First-principles data

- La2Cr2O3S2 (I4/mmm, no. 139): HSE06 (remark: not the ground state) cell volume V 300.6 Å³, number of atoms in the cell 18
- TaNbC2 (P4/mmm, no. 123): GGA-PBEsol cell volume V 43.92 Å³, number of formula units Z 1, volume per atom 10.98 Å³
- Ti2NbSi (Cmcm, no. 63): r²SCAN cell volume V 261.0 Å³, number of formula units Z 4, volume per atom 16.31 Å³
- Mn2MoO4 (Fd-3m, no. 227): r²SCAN cell volume V 665.8 Å³, number of formula units Z 8
- LuCdCI (P-3m1, no. 164): r²SCAN+D4 cell volume V (Z = 2) 175.5 Å³
- Ag8S3O (F-43m, no. 216): GGA-PBE cell volume V (48 atoms) 1187 Å³
- CaZnAl (Pnma, no. 62): r²SCAN cell volume V 256.9 Å³, number of atoms in the cell 12
- CaAl2Si2-type BaMg2As2: r²SCAN+rVV10 cell volume V (Z = 1) 133.7 Å³
- WPtAu (P4/nmm): r²SCAN cell volume V 97.14 Å³, number of formula units Z 2, volume per atom 16.19 Å³
- Ba2ZrTiO6 (P4mm, no. 99): rigid-ion Morse (force field) (remark: doubtful) cell volume V 137.7 Å³, number of formula units Z 1
- Sr2SeS (P4/mmm): GGA-PBE cell volume V (4 atoms) 118.4 Å³
- Na2Li4Lu4O9 (C2/m, no. 12): HSE06 cell volume V 472.7 Å³, number of atoms in the cell 38
- Sc12Pt6In (Im-3, no. 204): r²SCAN cell volume V 807.5 Å³, number of atoms in the cell 38
- LuPdAl (P-62m, no. 189): GGA-PBEsol cell volume V (Z = 3) 166.9 Å³
- NiIn3 (P42/mnm, no. 136): GGA-PBEsol cell volume V 330.6 Å³, number of atoms in the cell 16
- MgLi4P2 (P42/mnm, no. 136): MACE-MPA-0 (machine-learned potential) cell volume V (Z = 2) 218.7 Å³